Calculated properties

| formula | symmetry | method | remark | result |
|---|---|---|---|---|
| rubidium potassium fluoride (RbKF6) | I422 | r2SCAN+rVV10 | - | magnetic moment 0.00 μB per formula unit |
| MnNi3Sn8 | P422 | r²SCAN | another spin order may be lower | net magnetic moment 3.51 μB/formula unit |